Simulation summary

tetragonal Ba3LaAu4 [#123] by r2SCAN => density of electronic states g(E) within roughly 0.4 eV on either side of the Fermi level 0.735 states/eV per atom
hexagonal Pt16ZrSn15 [#187] by r²SCAN+SOC => density of electronic states g(E) within roughly 0.4 eV on either side of the Fermi level 0.350 states/eV per atom
Co4Pd3 [P3m1], Cd substituting for Pd (site 1 of 6), 16.7% Cd by HSEsol => density of electronic states g(E) within roughly 0.4 eV on either side of the Fermi level 0.410 states/eV per atom, spin polarization near the Fermi level -43.56 %, net μ_spin per cell 17.89 Bohr magnetons, maximum site-projected spin moment 2.317 Bohr magnetons
HfZrNi2Cu2Al2 [P3m1], 1 + 1 superlattice by PBEsol => density of electronic states g(E) within roughly 0.4 eV on either side of the Fermi level 0.506 states/eV per atom
rock-salt YSb [#225] by HSE06 => density of electronic states g(E) within roughly 0.4 eV on either side of the Fermi level 0.081 states/eV per atom
monoclinic IrAg2Zn5 [#12], neutral N(i), 32 atoms/cell by OFR2 => density of electronic states g(E) within roughly 0.4 eV on either side of the Fermi level 0.279 states/eV per atom
tetragonal AuAg3 [#139], Cu(Au), substitution level 1/8 by PBEsol => density of electronic states g(E) within roughly 0.4 eV on either side of the Fermi level 0.269 states/eV per atom
C15 TiCr2, Cu(Ti), substitution level 1/8 by r²SCAN+rVV10 => density of electronic states g(E) within roughly 0.4 eV on either side of the Fermi level 0.832 states/eV per atom
monoclinic La4Rh4AgAu [#12] by HSE06 => density of electronic states g(E) within roughly 0.4 eV on either side of the Fermi level 0.454 states/eV per atom
monoclinic Mo2Re2S5TeSe2 [#6], uniaxial strain ∥ [100]: +1% by LDA => density of electronic states g(E) within roughly 0.4 eV on either side of the Fermi level 0.435 states/eV per atom
trigonal Hf4ZrS9Te [#156], uniaxial strain ∥ [11-20]: +1.5% by SCAN+rVV10 => density of electronic states g(E) within roughly 0.4 eV on either side of the Fermi level 0.188 states/eV per atom
monoclinic Pt3TiTeSe7 [#8], ε_biax = +0.8% in the (001) plane by LDA => density of electronic states g(E) within roughly 0.4 eV on either side of the Fermi level 0.263 states/eV per atom
tetragonal IrCo4 [#87] by r2SCAN => density of electronic states g(E) within roughly 0.4 eV on either side of the Fermi level 0.881 states/eV per atom, spin polarization near the Fermi level -60.67 %, maximum site-projected spin moment 1.906 Bohr magnetons
orthorhombic Zr3TaN2 [#63], neutral V(N) (next to 1 Ta and 5 Zr), 24 atoms/cell by r2SCAN => density of electronic states g(E) within roughly 0.4 eV on either side of the Fermi level 0.479 states/eV per atom
orthorhombic Ba5ZnCd5 [#38] by PBEsol => density of electronic states g(E) within roughly 0.4 eV on either side of the Fermi level 0.875 states/eV per atom
orthorhombic ZrMo3S8 [#44], ε_biax = -2% in the (010) plane by LDA (remark: doubtful: the average over energy may be far from the value at the Fermi level itself, and can even change the other way) => density of electronic states g(E) within roughly 0.4 eV on either side of the Fermi level 0.304 states/eV per atom
trigonal Ta2TiCo9 [#164], ε_biax = -1.5% in the (0001) plane by PBEsol => density of electronic states g(E) within roughly 0.4 eV on either side of the Fermi level 1.148 states/eV per atom, elastic strain energy 9.673 meV per atom, mean in-plane stress σ_∥ (positive = tensile) -9.476 GPa
hexagonal Sr6PtBi2 [#189], neutral V(Sr) (11-fold site), 27 atoms/cell by rMS-RPBEl => density of electronic states g(E) within roughly 0.4 eV on either side of the Fermi level 0.617 states/eV per atom
tetragonal Co4Ag2AlSn [#123], superlattice, 2/2 stacking by LDA => density of electronic states g(E) within roughly 0.4 eV on either side of the Fermi level 1.021 states/eV per atom, spin polarization near the Fermi level -39.43 %, maximum site-projected spin moment 0.766 Bohr magnetons, magnetocrystalline anisotropy per atom (positive favours an easy axis over an easy plane) -0.021 meV per atom, uniaxial magnetocrystalline anisotropy constant K_u (positive for easy axis) -0.268 MJ/m³, orbital magnetic moment of the most magnetic element 0.041 Bohr magnetons
trigonal HfMo3Se2Te6 [#156], under uniaxial strain of +2.4% in the [0001] direction, other dimensions fixed by HSE06 => density of electronic states g(E) within roughly 0.4 eV on either side of the Fermi level 0.128 states/eV per atom
trigonal CSi5 [#164] by PBEsol => density of electronic states g(E) within roughly 0.4 eV on either side of the Fermi level 0.137 states/eV per atom
orthorhombic BaPd2Al5 [#71] by r²SCAN+SOC => density of electronic states g(E) within roughly 0.4 eV on either side of the Fermi level 0.320 states/eV per atom
orthorhombic Ti6CuRu2Zn3 [#65] by HSE06 => density of electronic states g(E) within roughly 0.4 eV on either side of the Fermi level 0.501 states/eV per atom, Hill-averaged shear modulus G_H 66.69 GPa, aggregate Young's modulus Y (VRH) 174.8 GPa, max. Γ phonon freq. (computed cell) 296.7 1/cm, energy relative to the composition-weighted average of Ti2RuZn and Ti2CuZn in their P4/mmm forms 25.02 meV per atom, Poisson's ratio from the Hill-averaged bulk and shear moduli 0.311
trigonal Cd6SSeTe4 [#156] by HLE17 => density of electronic states g(E) within roughly 0.4 eV on either side of the Fermi level 0.287 states/eV per atom